DFT results

According to DFT-r2SCAN, AlZnZr [No. 194] has a conventional cell volume of 104.6 Å³, a number of formula units Z of 2 and a volume per atom of 17.43 Å³. According to DFT (LDA), layered perovskite RuSr2O4 [No. 139] has a volume of the unit cell (14 atoms) of 180.5 Å³ and a volume per atom of 12.89 Å³. According to DFT-r2SCAN, Y5CAs3 [P63/mcm] has a cell volume (Z = 2) of 392.4 Å³ and a volume per atom of 21.80 Å³. According to r2SCAN+U, Ba2CeBiO6 [C2/m] has a volume of the unit cell (20 atoms) of 338.2 Å³. According to vdW-DF2, Cu5Ge [Cmmm] has a volume of the conventional unit cell (12 atoms) of 168.8 Å³. According to GFN1-xTB (tight binding), ordered Ga0.8Al0.2As [No. 44] has a volume of the unit cell (20 atoms) of 471.0 Å³. At the DFT-PBEsol level, SnScTe [No. 129] shows a volume of the unit cell of 145.2 Å³ and a number of atoms in the cell of 6. According to SevenNet-0 (machine-learned potential), CeTeF [P4/nmm] has a unit-cell volume (Z = 2) of 139.5 Å³.